Simulation summary

| crystal | symmetry | method | density [g/cm^3] | energy above the lowest-energy combination of other phases [meV per atom] | energy of cohesion [eV/atom] |
|---|---|---|---|---|---|
| Y16Zr15SnO56 | R-3m | r2SCAN | 5.48 | 52 | 7.27 |